Computed values

Compound; Space group; Functional; P-site bond length averaged over the 4 nearest neighbours [Å]
Ca₃P₂O₈; C2/m; r2SCAN; 1.540